Calculated properties

Calculations on Bi2K6O (C2/m) with r2SCAN+rVV10 yield a magnetic moment of 0.00 μB/formula unit.

With r²SCAN, we obtain for Pt2IrTi (P4/mmm) a magnetic moment of 0.00 μB/formula unit.

With r2SCAN+rVV10, we obtain for Al2Zn3Sb2Te3 (Imm2) a magnetic moment of 0.00 μB/formula unit.

With PBEsol, we obtain for D03 GaFe3 (Fm-3m) a magnetic moment of 5.89 μB/formula unit.

With PBEsol, we obtain for D03 NbTi3 a magnetic moment of 0.02 μB/formula unit.

With r²SCAN, we obtain for MoZrF6 (I4/mmm) a magnetic moment of 0.00 μB/formula unit.

With HSE06, we obtain for SrRuO3 (monostrontium ruthenate) (Imma) a magnetic moment of 2.0 μB/formula unit.

With PBEsol, we obtain for Y3Au2 (P4/mbm) a magnetic moment of 0.00 μB/formula unit.